Q: What does r²SCAN+D3(BJ) give for ordered TiS1.5Te0.5 in P3m1 (external pressure of 2 GPa)?
A: The cell length a is 3.449 Å, the length of lattice vector c is 11.65 Å, the volumetric mass density is 4.422 g/cm3, the average nearest-neighbor distance ⟨dNN⟩ is 2.460 Å, the distance from sulfur to the closest atom in its first coordination shell is 2.364 Å and the longest S–neighbour distance in the first coordination sphere is 2.427 Å.

Q: What does r²SCAN give for Pd on the Rh site (PdRh) (site 2 of 2) in RhSi3As2 in P1 (1 of 6 replaced)?
A: The cell length a is 5.222 Å, the b is 5.705 Å, the length of lattice vector c is 7.822 Å, the ⟨dNN⟩ (dopant site, 6-fold coordination) is 2.489 Å and the volume change per atom is 0.854 %.

Q: What does r²SCAN give for O on the N site (ON) in CaNiCN in P4/nmm (1 of 8 replaced)?
A: The cell length a is 3.437 Å, the length of lattice vector c is 7.407 Å, the average distance from the impurity site to its closest neighbour is 1.462 Å and the volume change per atom is -0.487 %.

Task: estimate the r²SCAN result for MnNiV2O7 in C2 (-4.5% [001] uniaxial strain) (remark: not the ground state).
Answer: cell length a 6.535 Å, b 8.671 Å, length of lattice vector c 4.752 Å, volumetric mass density 4.143 g/cm3, average nearest-neighbor distance ⟨dNN⟩ 1.767 Å and distance from nickel to the closest atom in its first coordination shell 2.036 Å